We ran r2SCAN on Pb2Ge(SeO3)4 [P21/c] and found that its mean onsite force constant of the lead atoms is 98 N/m, its mean onsite force constant of the germanium atoms is 389 N/m, its mean onsite force constant of the selenium atoms is 518 N/m and its mean onsite force constant of the oxygen atoms is 226 N/m. When Sr4Te3S [P2/c] is calculated with r²SCAN+rVV10 and r²SCAN, the wavenumber of the most intense infrared band is 160 cm^-1, the intensity of the strongest IR band is 329 km/mol, the total IR intensity is 1721 km/mol and the ω_LO,max is 214 cm^-1. When ReMoS2Te2 [Cm] is calculated with r²SCAN+D3(BJ), the formation energy from the elements is -0.45 eV per atom. We ran r²SCAN+rVV10 on Zn substituting for Ga (next to 6 Ga, 1 Ni and 6 Pd) in Pd3NiGa4 [R3] (6.25% Zn) and found that its electronic DOS in a window of about ±0.4 eV centered on the Fermi energy is 0.337 states/eV per atom. We ran r2SCAN on the 119Sn Mössbauer spectrum of NiZnSn [F-43m] and found that its Sn isomer shift relative to CaSnO3 or SnO2 is 1.76 mm/s and its Mössbauer quadrupole splitting of tin is 0.00 mm/s. We ran r2SCAN on ordered AgIn0.5Ga0.5Te2 [I-4] and found that its largest eigenvalue of κ_lat (r2SCAN, phonon BTE, T = 300 K) is 1.73 W/m-K. We ran SOGGA on InCu2Pd8 (100) [C2/m] (t_film = 19.8 Å) and found that its electronic DOS in a window of about ±0.2 eV centered on the Fermi energy is 0.977 states/eV per atom. We ran r2SCAN on AuKCl4 [C2/c] (at the lattice parameters of RbAuCl4) and found that its calculated direct band gap is 2.223 eV. We ran r2SCAN on CuNaK2F6 elpasolite and found that its electron band mass is 4.70 m_0. When Zr3Pt4 [R-3] is calculated with r2SCAN (remark: metallic, and in good metals electrons carry most of the heat), the ratio of bulk to shear moduli (K/G) is 4.91, the speed of longitudinal sound waves is 4.17 km/s, the sound velocity v_T (shear mode) is 1.67 km/s, the Debye-averaged speed of sound is 1.89 km/s, the Θ_D is 214 K and the minimal lattice thermal conductivity (k_min) is 0.60 W/m-K. When C26H38CuN4O8 [P1] is calculated with r²SCAN+rVV10, the nitrogen 2p occupation number per atom is 3.0, the VBM-referenced center of mass of the occupied N 2p partial DOS is -6.94 eV, the hydrogen 1s occupation number per atom is 0.7, the VBM-referenced center of mass of the occupied H 1s partial DOS is -5.51 eV, the copper 3d occupation number per atom is 9.3 and the VBM-referenced center of mass of the occupied Cu 3d partial DOS is -2.05 eV. When SnGaTi [P4/mmm] is calculated with r2SCAN, the density ρ is 6.41 g cm⁻³, the decomposition energy ΔE_d (compound minus competing phases) is 91 meV atom⁻¹, the atomisation energy per atom is 3.88 eV per atom and the density of states at the Fermi level is 0.56 per eV per atom. We ran r²SCAN+rVV10 on ordered In0.5Al0.5PS4 [P222] (remark: elastically unstable) and found that its C44 is 1.4 GPa, its C55 is 6.3 GPa and its C66 is -0.8 GPa. We ran r²SCAN with HSE06 band edges on a N-on-O substitution in Al2Ca3O6 [I4/mmm] (4e (0, 0, 0.3)) and found that its number of unpaired electrons in the +1 charge state is 0.00, its number of unpaired electrons in the 0 charge state is 1 and its number of unpaired electrons in the -1 charge state is 0.00. We ran r²SCAN+rVV10 on a-S0.69As0.24Sb0.07 (remark: a learned potential made the glass; its conductivities tend to be high) and found that its glass-limit thermal conductivity at room temperature from Cahill's formula is 0.33 W/m-K, its high-temperature limit of the Cahill-Pohl minimum thermal conductivity is 0.33 W/m-K, its longitudinal sound speed c_L is 2.60 km/s and its transverse speed of sound is 1.38 km/s. We ran r²SCAN+rVV10 on Ca2Mg(NO3)6·12H2O [R-3] and found that its average Bader volume of Ca is 11.2 Å³, its average Bader volume of Mg is 4.7 Å³, its average Bader volume of N is 5.6 Å³, its average Bader volume of H is 1.8 Å³ and its average Bader volume of O is 15.8 Å³. When a La-on-Sr substitution in Sc2Sr3O6 [I4/mmm] (2a (0, 0, 0), allowed μ_i giving the lowest defect ΔH_f) is calculated with r²SCAN with HSE06 band edges (remark: further charges may be stable), the formation energy with the Fermi level at midgap is -1.78 eV. When MoTa5 [Cmmm] is calculated with HISS, the lowest zone-center optical phonon frequency (negative if imaginary) is 93.92 cm^-1. We ran r²SCAN+rVV10 with HSE06 band edges on P42/m La2Pd2O5(100) on Pnnm OsSb2(010) and found that its band offset VBM(film) − VBM(substrate) is -1.40 eV and its band offset CBM(film) − CBM(substrate) is 0.57 eV. When GaZrSc2N [P4/mmm] is calculated with r2SCAN, the Zr NQCC (absolute value) is 81.2 MHz, the highest-frequency Zr NQR line is 24.4 MHz, the principal component of the electric field gradient at the gallium site is 0.86 ×10²¹ V/m², the η_Q(Ga) is 0.00, the Ga NQCC (absolute value) is 3.56 MHz and the highest-frequency Ga NQR line is 1.78 MHz. We ran r2SCAN on PtBaO3 [P6_3mc] (absolute temperature 300 K) and found that its lattice contribution to the thermal conductivity parallel to a is 2.1 W/m-K, its κ_L along b is 2.1 W/m-K and its κ_lat (c axis) is 26 W/m-K. When TiMg6Y [P4/mmm] is calculated with r2SCAN, the calculated bandgap energy is 0.00 eV. We ran r2SCAN on LaGaAl2 [Cmcm] and found that its average Bader volume of La is 23.9 Å³, its average Bader volume of Ga is 24.5 Å³ and its average Bader volume of Al is 20.0 Å³. We ran r²SCAN+rVV10 on Hf3Te4 [P6_3/m] and found that its g(E_F) is 0.33 per eV per atom.